Within harmonic phonons (r2SCAN, with PBEsol+U's Born charges), Cu3BaO4 [Cmmm] is found to have a ZPVE (r²SCAN) of 52.8 meV/atom, a highest frequency in the r²SCAN phonon dispersion of 614 cm^-1, a r2SCAN frequency of the softest cell-doubling mode (imaginary shown as negative) of 32 cm^-1, an upper-to-lower edge frequency ratio of the lowest phonon band gap (r2SCAN, 1 if no gap) of 1.11 and a volumetric lattice heat capacity C_V/V at 298 K from r2SCAN harmonic phonons of 2.301 MJ/(m³·K). Within DFT-r2SCAN, ZrCo2Ge [Pnma] is found to have a heat of formation of -0.35 eV per atom. Zn2MgSSe2 [Cmc21] was studied in HLE17, where its effective mass of electrons equals 0.22 m_0. Within DFT-r2SCAN, Ga2Al2In3Sb2As5 [Cm] is found to have a volume of 26.8 Å3/atom. WRu [Cmmm] was studied in DFT (LDA), where its volume equals 14.3 Å3/atom. CaP4 [P21/c] was studied in WC (remark: doubtful: the gap is so narrow that the bands may be inverted), where its hole conductivity effective mass (directional harmonic mean) equals 0.526 m_0. Within DFT-PBEsol, CdMnSe2 [P-3m1] (1/1 superlattice) is found to have a volume of 20.9 Å3/atom. Within DFT-r2SCAN, Ga2SrH2 [P-3m1] is found to have a zz component of the Sr electric-field-gradient tensor in its principal axis system of 2.48 ×10²¹ V/m², a Sr-site field-gradient asymmetry parameter of 0.00, a modulus of the strontium nuclear quadrupole coupling e²Qq/h of 18.3 MHz, a position of the highest-frequency peak in the strontium NQR spectrum of 3.05 MHz, a zz component of the Ga electric-field-gradient tensor in its principal axis system of 4.67 ×10²¹ V/m² and a Ga-site field-gradient asymmetry parameter of 0.00.